First-principles data

the study of a defect in HSE06 (with r2SCAN's lattice and size correction) run on Mg8ZnN6 (P63/mcm), Li on Zn's site finished: HSE06 defect acceptor level above the VBM = 0.57 eV, HSE06 ionization energy of the deepest defect level, measured from the nearer band edge = 0.57 eV